DFT results

Fe2BaSe4 [I4/m] / SCAN (remark: not the ground state) / net moment 5.99 μB/formula unit
GaNi2Ru [Fm-3m] / vdW-DF (remark: another spin order may be lower) / net moment 1.49 μB/formula unit
corundum-type V2O3 [R-3c] / vdW-DF-cx (remark: other calculations of this phase find no net moment) / net moment 2.51 μB/formula unit
NdLa3S4F4 [I4mm] / DFT-PBEsol (remark: another spin order may be lower) / net moment 3.0 μB/formula unit
In12PdLa4 [Im-3m] / DFT (r2SCAN) / net moment 0.00 μB/formula unit
Cs3Sc8S12 [P2/m] / DFT (r2SCAN) / net moment 0.00 μB/formula unit
Sn2MgF6 [Fdd2] / DFT-PBE / net moment 0.00 μB/formula unit
VCuOF4 [P21/c] / PBE+U / net moment 0.00 μB/formula unit
SnCuKSe3 [C2/c] / r2SCAN+rVV10 / net moment 0.00 μB/formula unit
L10 CoPt [P4/mmm] / rVV10 / net moment 2.21 μB/formula unit
Ti4CN3 [R-3m] / DFT (r2SCAN) / net moment 0.00 μB/formula unit
Hf2VS2Se4 [P-3m1] / r2SCAN+rVV10 (remark: another spin order may be lower) / net moment 1.04 μB/formula unit
Eu2BN2Br [Pnnm] / DFT (r2SCAN) / net moment 14.00 μB/formula unit
PbSrS2 [I41/amd] / r2SCAN+rVV10 / net moment 0.00 μB/formula unit
Mn2Cd3Mg3O8 [Pmm2] / DFT-PBE (remark: not the ground state) / net moment 9.91 μB/formula unit
Fe5Ti [F-43m] / DFT (r2SCAN) (remark: doubtful) / net moment 11.60 μB/formula unit